First-principles data

[DFT-r2SCAN] ordered YGe₀.₇₅Si₀.₂₅ in Pmm2, orthorhombic: mean Bader charge (Y) = 1.53 e, mean Bader charge (Ge) = -1.54 e, mean Bader charge (Si) = -1.49 e
[r2SCAN+rVV10] LaS(100) grown on NdS(100): work of separation = 1.63 J/m², shortest distance across = 2.90 Å, contact potential = -0.357 eV
[DFT-r2SCAN] HfZr2Pd4Sb4 in Pm: states at the Fermi level per eV per atom of its element (Hf 5d) = 0.29, states at the Fermi level per eV per atom of its element (Zr 4d) = 0.41, states at the Fermi level per eV per atom of its element (Pd 4d) = 0.093, states at the Fermi level per eV per atom of its element (Sb 5s) = 0.008, states at the Fermi level per eV per atom of its element (Sb 5p) = 0.10
[DFT-PBEsol] Ti₆Al₂O(0001) in P3̄m1, trigonal, 9.3-Å-thick slab: surface energy = 2.39 J/m2